DFT results

Calculations on WIr7 in Fm-3m with hybrid DFT (HSE06) yield a K_0 of 396 GPa.

With MACE-MPA-0 (machine-learned potential), we obtain for Sr8TiRuO12 in R-3 a K_0 of 94 GPa.

Calculations on Y2IrPdSi4 in Amm2 with DFT (r2SCAN) yield a K_0 of 133 GPa.

Calculations on YCrGa5 in P4/mmm with DFT (r2SCAN) yield a K_0 of 76 GPa.

Calculations on TiAg3 in P4/nmm with DFT (r2SCAN) yield a K_0 of 108 GPa.

With DFT (r2SCAN), we obtain for Fe4Ni3Si in Immm a K_0 of 187 GPa.

With DFT (r2SCAN), we obtain for Ca6Pt2Au in Immm a K_0 of 44 GPa.

Calculations on La10Se19 in P42/n with r2SCAN+rVV10 yield a K_0 of 70 GPa.

With DFT (r2SCAN), we obtain for KLiMgTe2 in P2/m a K_0 of 23 GPa.

With r2SCAN+rVV10, we obtain for ordered KBiTe0.8S1.2 in P-1 a K_0 of 36 GPa.

With DFT (r2SCAN), we obtain for SrMg2Zn4 in I4/mmm a K_0 of 50 GPa.

With DFT (r2SCAN), we obtain for HfCuGe2 in P4/nmm a K_0 of 131 GPa.

With DFT-PBEsol, we obtain for VPd2Ni in P4/mmm a K_0 of 216 GPa.

Calculations on CuNiS4 in C2/c with r2SCAN+rVV10 yield a K_0 of 38 GPa.

With DFT (r2SCAN), we obtain for LaCu3Zn2 in Cmmm a K_0 of 97 GPa.

Calculations on CdAsP in P41212 with r2SCAN+rVV10 yield a K_0 of 58 GPa.

With DFT (r2SCAN), we obtain for Fe2VSn in Fm-3m a K_0 of 152 GPa.

Calculations on Chevrel-phase Mo3Se4 with DFT (r2SCAN) yield a K_0 of 31 GPa.

Calculations on Mo2CuAl9 in P312 with PET-MAD-S 1.6 (machine-learned potential) yield a K_0 of 115 GPa.

Calculations on GaIrS in Pmn21 with DFT (r2SCAN) yield a K_0 of 142 GPa.

With DFT (r2SCAN), we obtain for La2Rh4Sn3Sb in P-4m2 a K_0 of 120 GPa.

With r2SCAN+rVV10, we obtain for La2GaBi4 in P-4m2 a K_0 of 54 GPa.

Calculations on CaPd4In3 in P4/mmm with DFT (r2SCAN) yield a K_0 of 106 GPa.

With DFT (r2SCAN), we obtain for Y2ZrN3 in C2/m a K_0 of 200 GPa.

With DFT (r2SCAN), we obtain for Ti4ZnAlO2 in P-6m2 a K_0 of 161 GPa.

Calculations on Fe2Ir in Cmcm with DFT (r2SCAN) yield a K_0 of 221 GPa.

With DFT (r2SCAN), we obtain for In5Ga2Sn2 in C2/m a K_0 of 38 GPa.

Calculations on Mo2O3 in R-3c with r2SCAN+U yield a K_0 of 196 GPa.

Calculations on Lu2B in Fm-3m with HSE03 yield a K_0 of 82 GPa.

With DFT (r2SCAN), we obtain for CsSn in I41/acd a K_0 of 12 GPa.

Calculations on Y2Pt8B in Amm2 with DFT (r2SCAN) yield a K_0 of 184 GPa.

With DFT (r2SCAN), we obtain for BiPd3O6 in Cmmm a K_0 of 187 GPa.